Calculated properties

crystal & space group & functional & magnetic moment [μB per atom] \\
\hline
K5AlO4 & Pca21 & r2SCAN & 0.00 \\